compound, space group, functional, effective density of states in the valence band at 300 K [cm⁻³], spacing between the uppermost valence band and the next one of like spin [eV], energy separation between the spin-up and spin-down valence-band maxima [eV]
K2SrPaS4, "P2/m, #10", r2SCAN+rVV10, 6.2e+20, 2.18, 2.05
RbNiCr2O8, P-3, r2SCAN+U, 2.4e+20, 0.28, 0.30
NiV2(NH3)2O6, Pnma, r2SCAN+U, 7e+20, 0.00, 0.66
magnetoplumbite-type lanthanum hexaferrite, -, r2SCAN+U, 6.2e+20, 0.00, 1.18